Calculations on the (10-11) surface of ScMoGe (space group P-62m) with r2SCAN meta-GGA yield a surface energy of 1.8 J/m².